DFT (PBE) run on monoclinic WNbO4 (P21/c) finished: unit cell volume = 139.7 Å³, number of formula units Z = 2
r2SCAN meta-GGA run on tetragonal Ni3Pd (I4/mmm) finished: unit cell volume (Z = 2) = 93.92 Å³
DFT (PBEsol) run on orthorhombic SnGe3Se3S (Amm2) finished: unit cell volume = 354.8 Å³, number of formula units Z = 2, volume per atom = 22.18 Å³
r2SCAN+SOC run on orthorhombic CaIr2B2 (Fddd) finished: unit cell volume = 584.7 Å³, number of atoms in the cell = 40
PBE+U run on orthorhombic CsPrV2O7 (Pmc21) finished: unit cell volume = 316.6 Å³, number of atoms in the cell = 22
r2SCAN meta-GGA run on orthorhombic Zn3S2Se (Immm) finished: unit cell volume = 204.9 Å³, number of formula units Z = 2
rev-vdW-DF2 run on hexagonal B2NP (P-6m2) finished: unit cell volume (4 atoms) = 49.01 Å³
r2SCAN meta-GGA run on YbBiO2 (R-3m) finished: unit cell volume (hexagonal axes) = 204.2 Å³, number of formula units Z = 3, volume per atom = 17.02 Å³
PET-OMat-S (machine-learned potential) run on cubic CuGeBi (F-43m) finished: unit cell volume = 266.0 Å³, number of formula units Z = 4, volume per atom = 22.17 Å³
r2SCAN meta-GGA run on tetragonal YMg6Ag2 (P4/mmm) finished: unit cell volume = 200.8 Å³, number of formula units Z = 1
LAK run on CsCl-type rhodium aluminide finished: unit cell volume = 27.19 Å³, number of formula units Z = 1
r2SCAN meta-GGA run on CaRu2AsP (I4mm) finished: unit cell volume (10 atoms) = 171.3 Å³
r2SCAN meta-GGA run on cubic sodium hexafluorophosphate (Fm-3m) finished: unit cell volume = 467.2 Å³, number of formula units Z = 4
PET-OMat-S (machine-learned potential) run on orthorhombic TaW (Cmmm) finished: unit cell volume (Z = 2) = 68.29 Å³
PET-OMat-S (machine-learned potential) run on wurtzite boron arsenide (P63mc) finished: unit cell volume = 56.01 Å³, number of formula units Z = 2
PET-MAD-S 1.6+D3(BJ) (machine-learned potential) run on indium nitride finished: unit cell volume = 61.61 Å³, number of formula units Z = 2
r2SCAN+rVV10 run on Li3AgBr4 (Pmn21) finished: unit cell volume = 409.6 Å³, number of formula units Z = 2, volume per atom = 25.60 Å³
PET-OMat-S (machine-learned potential) run on monoclinic Ti4CoAl3 (Cm) finished: unit cell volume = 248.8 Å³, number of formula units Z = 2
DFT (PBEsol) run on cubic RuTi2 (Fm-3m) finished: unit cell volume (Z = 4) = 209.2 Å³, volume per atom = 17.44 Å³
GFN1-xTB (tight binding) run on tungsten finished: unit cell volume (2 atoms) = 34.16 Å³
r2SCAN meta-GGA run on monoclinic SnSi5 (P2/c) finished: unit cell volume = 266.9 Å³, number of atoms in the cell = 12, volume per atom = 22.24 Å³
PET-OMAD-S+D3(BJ) (machine-learned potential) run on CdAsSe3 (R-3) finished: unit cell volume (hexagonal axes) = 698.1 Å³, number of formula units Z = 6
r2SCAN meta-GGA run on Cs2Ca2H2Cl3F (Cmcm) finished: unit cell volume = 1024 Å³, number of formula units Z = 4
r2SCAN meta-GGA run on monoclinic Lu2GaAlO6 (Cm) finished: unit cell volume = 234.9 Å³, number of formula units Z = 2